First-principles data

SevenNet-l3i5 (machine-learned potential) predicts that Pt3NiGe2Si2 [#6] has a conventional cell volume of 122.7 Å³, a number of atoms in the cell of 8 and a volume per atom of 15.34 Å³.
PBEsol gives BaCaRh2H6 [#225] a conventional cell volume of 422.4 Å³ and a number of formula units Z of 4.
HSE06 gives SbTlF6 [#148] a conventional cell volume (hexagonal axes) of 627.9 Å³ and a number of formula units Z of 3.
r2SCAN gives CePd2Sn2 [#129] a conventional cell volume (Z = 2) of 224.7 Å³.
r2SCAN gives Li3AuS2 [#72] a conventional cell volume of 410.4 Å³ and a number of formula units Z of 4.
r²SCAN+rVV10 gives BiSnSe2Br [#12] a conventional cell volume of 599.4 Å³, a number of atoms in the cell of 20 and a volume per atom of 29.97 Å³.
HSE06 gives Co2InGe2 [P-3m1] a conventional cell volume (Z = 1) of 74.50 Å³ and a volume per atom of 14.90 Å³.
PBEsol predicts that NbSiC2 [P63mc] has a conventional cell volume (Z = 2) of 97.40 Å³ and a volume per atom of 12.18 Å³.